Calculated properties

[r²SCAN] BiGaCrO6 (space group P42nm): Bi phonon band center = 150 cm⁻¹, Ga phonon band center = 215 cm⁻¹, Cr phonon band center = 317 cm⁻¹, O phonon band center = 438 cm⁻¹
[r²SCAN+rVV10] Cd4Se3S (space group No. 31): stiffness coefficient c44 = 12.5 GPa, stiffness coefficient c55 = 12.5 GPa, stiffness coefficient c66 = 13.5 GPa
[r²SCAN] V-Ni-Pt compound V2Ni4Pt3 (space group No. 2): mean atomic volume = 13 Å^3/atom
[r²SCAN] Ta-Rh-Cu compound TaRh2Cu (space group No. 225): Ta 5d electron count per atom (filled states) = 3.7, tantalum 5d band centre (filled states only, Fermi level at zero) = -3.74 eV, Rh 4d electron count per atom (filled states) = 8.3, rhodium 4d band centre (filled states only, Fermi level at zero) = -3.42 eV, Cu 3d electron count per atom (filled states) = 9.7, copper 3d band centre (filled states only, Fermi level at zero) = -2.73 eV
[r²SCAN] Sc8RhAg2 (space group C2/m): μ_Rh = 0.03 μB
[r²SCAN] Hf-Mn-Au compound Hf3Mn2Au (space group No. 123): V_zz(Mn) = 0.85 ×10²¹ V/m², Mn-site field-gradient asymmetry parameter = 0.00, magnitude of the Mn quadrupole coupling constant = 6.80 MHz, highest nuclear quadrupole resonance frequency of manganese = 2.04 MHz
[HSE] CaMnP4O12 (space group C2/c): calculated electronic band gap = 6.0 eV
[r²SCAN] La3Au3Sb4 (space group I-43d), Sb 3d core level, reference: antimony, in space group 166: core-level binding energy referenced to the VBM = 527.21 eV, ΔBE = -0.99 eV, initial-state contribution to the core-level shift = -1.19 eV, screening correction to the initial-state core-level shift = 0.20 eV